DFT-r2SCAN gives hexagonal Bi2Ti6As (P-62m, no. 189) a unit cell volume of 167.9 Å³ and a number of atoms in the cell of 9.
PET-MAD-S 1.6 (machine-learned potential) gives tetragonal TiLaAs (P4/nmm, no. 129) a unit cell volume of 136.4 Å³, a number of formula units Z of 2 and a volume per atom of 22.74 Å³.